Within DFT (r2SCAN), the (010) surface of wurtz-stannite Ag2CdSiS4 (outermost layer Ag2S2, subsurface SiS) is found to have a γ_surf of 0.23 J/m2. Within DFT (r2SCAN), CaNi4O8 in R-3m (+1% biaxial strain in the (0001) plane) is found to have a cell volume per atom of 12.0 Å^3/atom. orthorhombic C2H6O2 in P2_12_12_1 was studied in r2SCAN+rVV10, where its elastic stiffness C44 equals 4.2 GPa, its elastic stiffness C55 equals 12.9 GPa and its elastic stiffness C66 equals 10.2 GPa. hexagonal Li2Ba2PAs in P-6m2 was studied in DFT (PBEsol), where its formation energy from the elements equals -0.97 eV/atom. Within DFT (r2SCAN), orthorhombic Ti2GaB2 in Cmmm is found to have a cell volume per atom of 11.2 Å^3/atom. Electrons in HfTiS4 in P2/m was studied in HSE06 + spin-orbit coupling, where its S (300 K, doping 1e+18 cm⁻³) equals -562 μV K⁻¹, its S (300 K, doping 1e+19 cm⁻³) equals -366 μV K⁻¹, its S (300 K, doping 1e+20 cm⁻³) equals -189 μV K⁻¹ and its S (300 K, doping 1e+21 cm⁻³) equals -81 μV K⁻¹. monoclinic CoTi2S4 in C2/m (at 2 gigapascals) was studied in DFT (PBEsol), where its DOS within ~0.2 eV of E_F equals 0.563 states/eV per atom. Within DFT (r2SCAN), SrCu3 in Pmmn is found to have an ε_2 at 0.5 eV excluding the intraband (Drude) term of 79, an ε_2 at 0.75 eV excluding the intraband (Drude) term of 26, an ε_2 at 1 eV excluding the intraband (Drude) term of 13, an ε_2 at 1.25 eV excluding the intraband (Drude) term of 17, an ε_2 at 1.5 eV excluding the intraband (Drude) term of 16 and an ε_2 at 2 eV excluding the intraband (Drude) term of 8.7. Within r2SCAN+SOC, cubic La2Rh in Fm-3m is found to have a calculated electronic band gap of 0.00 eV. Within MEAM (force field), cubic TiCo7 in Fm-3m (-2.25% equibiaxial strain in (001)) is found to have a cell volume per atom of 11.3 Å^3/atom. Within DFT (r2SCAN), CoCu14Ga in Amm2 is found to have an average QTAIM charge of Co of 0.05 e, an average QTAIM charge of Cu of -0.02 e and an average QTAIM charge of Ga of 0.25 e. Within r2SCAN+U, triclinic Fe(SO4)2 in P1 is found to have a J_s of 0.053 T.